Calculations on R3c BiAlO3(11-20) on Fd-3m Si(110) with r2SCAN+rVV10 yield a minimum atom–atom distance between film and substrate of 1.67 Å.